Simulation summary

When monoclinic Al2CaO4 (P21/m, No. 11) is calculated with r²SCAN, the static permittivity is 9.8.
When WSe6ICl6 (P-1) is calculated with r2SCAN+U+rVV10 and HSE06, the static permittivity is 10.7.
When BiSF (P63mc) is calculated with r²SCAN, the static permittivity is 33.6.
We ran r2SCAN and r2SCAN+rVV10 on monoclinic SnSr5S6 (C2/m, No. 12) and found that its static permittivity is 23.0.
We ran r2SCAN and r2SCAN+rVV10 on CaMgP2Se6 (R3) and found that its static permittivity is 8.1.
When triclinic Ge3Se4O2 (P1, No. 1) is calculated with r²SCAN, the static permittivity is 10.4.
We ran DFT-LDA on Ba2ScLiO4 (P4/mmm) and found that its static permittivity is 24.3.
We ran GGA-PBEsol on Sr4BaS5 (I4/mmm) and found that its static permittivity is 12.6.
We ran PBEsol+U on orthorhombic ZrEuS3 (Pnma, No. 62) and found that its static permittivity is 50.9.
We ran r²SCAN on Li2O2 (P-62m) and found that its static permittivity is 8.4.
We ran r2SCAN+U and HSE06 on monoclinic FeCaF5 (P21/c, No. 14) and found that its static permittivity is 7.4.
We ran GGA-PBEsol on AlGa3TiO8 (Cm) (at 15 GPa) and found that its static permittivity is 37.4.
We ran GGA-PBEsol on SrSnHgO2Br2 (Cm) (on the lattice of SrSnHgO2Cl2) and found that its static permittivity is 15.1.
We ran N12 on tetragonal CaKBN2 (I-4m2, No. 119) and found that its static permittivity is 26.8.
We ran r²SCAN on rhombohedral ZnAg6F8 (R-3, No. 148) and found that its static permittivity is 11.7.
We ran r2SCAN+U and HSE06 on trigonal VSnMgF6 (P-31c, No. 163) and found that its static permittivity is 13.3.
When orthorhombic TaTiYO6 (Pna21, No. 33) is calculated with r²SCAN, the static permittivity is 42.7. In experiments on TaTiYO6 (Pbcn), the static permittivity is 22.1 (ceramic, at microwave frequency).
When monoclinic LaNaSeS (C2/m, No. 12) is calculated with GGA-PBEsol, the static permittivity is 14.7.
When monoclinic In2Ag2Se3S (C2, No. 5) is calculated with r2SCAN and r2SCAN+rVV10, the static permittivity is 10.9.
We ran GGA-PBEsol on monoclinic AuAgSr2Ba2O4F2 (Cm, No. 8) (2 + 2 superlattice) and found that its static permittivity is 15.3.
We ran GGA-PBEsol on trigonal InBN2 (P3m1, No. 156) (remark: doubtful) and found that its static permittivity is 24.4.
We ran r²SCAN on tetragonal ZnCdHg2S4 (I-42m, No. 121) and found that its static permittivity is 15.3.
When rhombohedral InCdSbTe (R3m, No. 160) is calculated with r2SCAN and r2SCAN+rVV10, the static permittivity is 13.6.
We ran r2SCAN+U and HSE06 on CaCoP2O7 (P-1) and found that its static permittivity is 8.7.